Simulation summary

Formula, Space group, Case, Method, Remark, Result
K₇Ag₅Sb₄O₁₆, "P2, no. 3", -, r²SCAN, -, formation energy per atom -1.36 eV/atom
SrBiAsO₆, "P312, no. 149", -, r²SCAN, -, frequency of the highest optical mode at Γ in the computed cell 662.4 1/cm; enthalpy of mixing ΔH_mix from the P-31m end members SrBi₂O₆ and SrAs₂O₆ 28.18 meV/atom
orthorhombic BiTaO₄, -, antisite Bi on the Ta sublattice (Bi_Ta), r²SCAN with HSE06 band edges, further charges may be stable, "ZPL position for electron capture by a center of charge -1 2.32 eV; Franck–Condon shift for electron capture at charge -1 0.82 eV; average phonon energy ⟨ħω⟩ for electron trapping at a defect of charge -1 72 meV; HR factor S, lower limit (e⁻ capture, charge state -1) 11.3; classical electron capture barrier ΔE_b (initial charge -1) 0.69 eV; PL peak position for radiative electron capture by the -1 charge state 1.50 eV"
HfNb2IrO8, Cmmm, "(100) surface, 10.2 Å film", r²SCAN, -, mean nearest-neighbor separation 1.964 Å; z_max − z_min of the slab's atomic positions 9.461 Å; minimum nearest-neighbour distance 1.865 Å
SnSi₂Ge₃, "Cm, no. 8", -2% (001) biaxial strain, GGA-PBEsol, -, lowest ω_opt(Γ) (< 0 if imaginary) 54.86 1/cm
Ba₆RhZn₂, "P2₁/c, no. 14", -, r²SCAN, -, electronic density of states at the Fermi level N(E_F) 0.80 per eV per atom
Hf₆ZnIn₂, "P-62m, no. 189", -, r²SCAN, -, optical absorption per unit volume of a small spherical particle in water between 400 and 700 nm 19 μm²/μm³; optical absorption per unit volume of a small spherical particle in water between 700 and 1350 nm 5.6 μm²/μm³
TaNi₂Te₂S, "P2₁/m, no. 11", -, r²SCAN+rVV10, -, 3d orbital population per Ni atom (occupied states) 8.9; Ni 3d-band center vs. E_F (occupied states) -1.92 eV; 5d orbital population per Ta atom (occupied states) 4.1; Ta 5d-band center vs. E_F (occupied states) -3.07 eV; 5s orbital population per Te atom (occupied states) 1.8; Te 5s-band center vs. E_F (occupied states) -11.60 eV